Cu2B2SeS3 (space group C2), holes in the valence band / HSE06 with spin–orbit coupling / maximum PF/τ at 300 K with a Seebeck coefficient of at least 100 μV/K in magnitude: 6.7 ×10¹⁰ W/(m K² s)